DFT results

1. Ga<sub>8</sub>P<sub>4</sub>As<sub>3</sub>Sb (P3m1): PET-MAD-S 1.6+D3(BJ) (machine-learned potential) unit cell volume (16 atoms) 349.6 Å³
2. cesium thallium fluoride (Cs<sub>3</sub>TlF<sub>6</sub>) (Fm-3m): HSE06 unit cell volume (40 atoms) 982.4 Å³
3. calcium zinc fluoride (CaZnF<sub>4</sub>) (P4/mmm): PBEsol unit cell volume 70.69 Å³, number of atoms in the cell 6
4. Th3Pd5-type Y<sub>3</sub>Si<sub>5</sub>: PBE unit cell volume 157.3 Å³, number of formula units Z 1, volume per atom 19.66 Å³
5. EuPdGe3 (I4mm): r2SCAN unit cell volume 201.0 Å³, number of formula units Z 2
6. cubic caesium antimonide (Fm-3m): PBE unit cell volume (Z = 4) 811.8 Å³
7. Si<sub>5</sub>Ge (I-4m2): GFN1-xTB (tight binding) unit cell volume 268.1 Å³, number of formula units Z 2
8. titania-II: PBE unit cell volume (12 atoms) 125.8 Å³, volume per atom 10.48 Å³
9. Sr-Zn-Au compound Sr<sub>4</sub>ZnAu (P4/mmm): LDA unit cell volume 207.5 Å³, number of formula units Z 1
10. Cd<sub>2</sub>HgIn<sub>3</sub>Sb<sub>3</sub>S<sub>3</sub> (Cm): HSE06 unit cell volume 735.6 Å³, number of atoms in the cell 24
11. Au-Ga compound AuGa (Pnma): PET-MAD-S 1.6 (machine-learned potential) unit cell volume 142.4 Å³, number of atoms in the cell 8, volume per atom 17.79 Å³
12. beta-gallium(II) sulfide: PET-OMAD-S+D3(BJ) (machine-learned potential) unit cell volume (8 atoms) 161.9 Å³